Calculations on a F-site vacancy (V_{F}) in orthorhombic SrZrF6 (strontium zirconium fluoride) [#67] (16o site at (0.19, 0.13, 0.74)) with r2SCAN with HSE06 band edges yield an E_ZPL (hole capture, initial charge 0) of 6.30 eV, a lattice reorganization energy λ (h⁺ capture, initial q = 0) of 1.60 eV, an average phonon energy for hole capture in charge state 0 of 55 meV, a HR factor S, lower limit (h⁺ capture, charge state 0) of 29.1, a classical hole capture barrier from the configuration coordinate diagram (initial charge 0) of 3.46 eV and a luminescence peak if a centre of charge 0 captures a hole radiatively of 4.70 eV.